1. tetragonal NbRbO₃ in P4mm, C replacing O (CO), Wyckoff position 2c at (0.5, 0, 0.6): r2SCAN with HSE06 band edges unpaired electrons (charge +4) 0.00, unpaired electrons (charge +3) 1, unpaired electrons (charge +2) 0.00, unpaired electrons (charge +1) 1, unpaired electrons (charge 0) 0.00, unpaired electrons (charge -1) 1
2. trigonal NbLiO₃, Fe replacing Nb (FeNb): r2SCAN with HSE06 band edges (remark: further charges may be stable) unpaired electrons (charge +3) 4, unpaired electrons (charge 0) 3, unpaired electrons (charge -2) 5, unpaired electrons (charge -3) 4
3. MgCN2 in R-3m, Ce on Mg's site: r2SCAN with HSE06 band edges unpaired electrons (charge +2) 0.00, unpaired electrons (charge +1) 1, unpaired electrons (charge -1) 1, unpaired electrons (charge -3) 1
4. triclinic AlK₃P₂ in P1̄, Ni replacing Al (NiAl), site multiplicity 2, Wyckoff letter i, coordinates 0.35, 0.22, 0.57: r2SCAN+rVV10 with HSE06 band edges (remark: further charges may be stable) unpaired electrons (charge -1) 2
5. SrZrO3 in Pnma, interstitial Zr: r2SCAN with HSE06 band edges (remark: further charges may be stable) unpaired electrons (charge +4) 0.00, unpaired electrons (charge +1) 1
6. rhombohedral CuGePS in R3m, Cu on the Ge site (CuGe): r2SCAN with HSE06 band edges (remark: further charges may be stable) unpaired electrons (charge -1) 0.00, unpaired electrons (charge -2) 1, unpaired electrons (charge -3) 0.00
7. orthorhombic CaSrSi in Pnma, Si vacancy (VSi): r2SCAN with HSE06 band edges (remark: further charges may be stable) unpaired electrons (charge +2) 0.00, unpaired electrons (charge +1) 1
8. Janus SnSeS in P3m1, F replacing S (FS): r2SCAN+rVV10 with HSE06 band edges (remark: further charges may be stable) unpaired electrons (charge +1) 0.00, unpaired electrons (charge 0) 1
9. monoclinic TaLaO₄ in P2₁/c, native O interstitial (Oᵢ): r2SCAN with HSE06 band edges (remark: further charges may be stable) unpaired electrons (charge +4) 2, unpaired electrons (charge +2) 0.00, unpaired electrons (charge +1) 1, unpaired electrons (charge 0) 0.00, unpaired electrons (charge -2) 0.00
10. tetragonal Ca₂SiB₂O₇ in P4̄2₁m, Ca vacancy (VCa): r2SCAN with HSE06 band edges unpaired electrons (charge -1) 1, unpaired electrons (charge -2) 0.00
11. cubic PtRb₂Cl₆ in Fm3̄m, Pt vacancy (VPt): r2SCAN+rVV10 with HSE06 band edges unpaired electrons (charge +2) 0.00, unpaired electrons (charge +1) 1, unpaired electrons (charge 0) 0.00, unpaired electrons (charge -1) 1, unpaired electrons (charge -2) 0.00
12. rhombohedral Mg₃TeO₆ in R3, native Te interstitial (Teᵢ): r2SCAN with HSE06 band edges (remark: further charges may be stable) unpaired electrons (charge +4) 0.00, unpaired electrons (charge +3) 1, unpaired electrons (charge +2) 0.00